| Compound | Space group | System | Functional | Calculated band gap E_g [eV] |
|---|---|---|---|---|
| MgGeZn₃O₅ | Imm2 | on the lattice of MgCdZn3O5 | DFT (LDA) | 0.00 |
| TiRh₂ | Cmmm | +0.5% biaxial strain in the (001) plane | BLYP | 0.00 |
| Cr₂MnIr₉ | P1̄ | - | DFT-r2SCAN | 0.00 |
| La6InAgZn4 | I4/mmm | +2.4% uniaxial strain along [001] | DFT-PBEsol | 0.00 |
| CaCu₉Ag₂ | R3̄m | - | DFT-r2SCAN | 0.00 |
| V5S8 | P312 | - | DFT-HSE06 | 0.00 |
| LaTaFeSn2 | Cmmm | 2 + 2 superlattice | PBEsol+DMFT | 0.00 |
| NbVO4 | P21212 | - | r2SCANh | 1.25 |